Y4Zr3O12 in P-1 was studied in r2SCAN, where its average self-force constant of Y equals 242 N/m, its average self-force constant of Zr equals 347 N/m and its average self-force constant of O equals 188 N/m.
Within r2SCAN, InAu₅Y₄ in P4/mmm, no. 123 is found to have a volume-normalized absorption cross section of a small nanosphere in water (400–700 nm) of 27 μm²/μm³ and a volume-normalized absorption cross section of a small nanosphere in water (700–1350 nm) of 5.4 μm²/μm³.
Within GFN1-xTB (tight binding), NiCoSi₄ in Pmmn, no. 59 (remark: doubtful: it relaxed to a cell whose proportions differ from the given one's by over 8%) is found to have a cell volume per atom of 14.5 Å³ per atom.
KMg₃PdAs₃O₁₂ in C2/c, no. 15 was studied in r2SCAN, where its hole effective mass along the c axis equals 0.59 m_0.